r2SCAN predicts that trigonal K2H (P-3m1, trigonal) has a volume of the conventional unit cell of 112.0 Å³ and a number of formula units Z of 1.
r²SCAN+U predicts that monoclinic Sr2Co2O5 (Pm, monoclinic) has a volume of the conventional unit cell of 476.6 Å³ and a number of formula units Z of 4.